Simulation summary

formula; space group; theory; result
ordered Sn0.25Ge0.75O; P1; r2SCAN+rVV10; "volume of the unit cell 130.6 Å³; number of atoms in the cell 8"
PbClI; P3m1; r2SCAN+rVV10; cell volume V (3 atoms) 108.4 Å³
LiCa4B3N6; Im-3m; optB88-vdW; "cell volume V 358.8 Å³; number of atoms in the cell 28"
hcp Y; P63/mmc; DFT (LDA); unit cell volume (2 atoms) 60.20 Å³